First-principles data

## Hf4MnGa3 (Pmm2)
r²SCAN results
product of resistivity and electron mean free path along the least favourable axis: 171 ×10⁻¹⁶ Ω m²